When cubic CuO (space group Fm-3m) is calculated with r²SCAN, the cell volume is 73.70 Å³, the number of formula units Z is 4 and the volume per atom is 9.212 Å³.
We ran GGA-PBEsol on monoclinic HfZr₃S₈ (space group Pm) and found that its cell volume (12 atoms) is 235.4 Å³.
We ran HSE on trigonal SrZrPt₂Zn₂ (space group P-3m1) and found that its cell volume is 125.7 Å³ and its number of formula units Z is 1.
We ran GGA-PBEsol on tetragonal CePt₁₂ (space group I4/mmm) and found that its cell volume (26 atoms) is 428.2 Å³ and its volume per atom is 16.47 Å³.
We ran GFN1-xTB (tight binding) on orthorhombic SiGe (space group Imm2) and found that its cell volume (16 atoms) is 370.5 Å³.
When cubic CsMnBr₃ (space group Pm-3m) is calculated with r2SCAN+U, the cell volume is 159.4 Å³, the number of atoms in the cell is 5 and the volume per atom is 31.89 Å³.
We ran r²SCAN on rhombohedral Zn₂Ni₃MnO₈ (space group R-3m) and found that its cell volume (hexagonal axes) is 417.1 Å³ and its number of formula units Z is 3.
When monoclinic ScZr₄N (space group C2/c) is calculated with r²SCAN, the cell volume (24 atoms) is 488.6 Å³.
When orthorhombic MgZn₂S₂Se (space group Imm2) is calculated with r2SCAN+D3(BJ), the cell volume (Z = 2) is 255.5 Å³ and the volume per atom is 21.29 Å³.
We ran r2SCANh on calcium ferrite-type SrIn₂O₄ and found that its cell volume is 368.8 Å³ and its number of atoms in the cell is 28.
When hexagonal SbB₇P₈ (space group P-6m2) is calculated with PBE+D3(BJ), the cell volume (Z = 1) is 255.3 Å³.
When rhombohedral CdIn₄As₄Se (space group R3m) is calculated with MACE-MPA-0 (machine-learned potential), the cell volume (hexagonal axes) is 895.5 Å³ and the number of formula units Z is 3.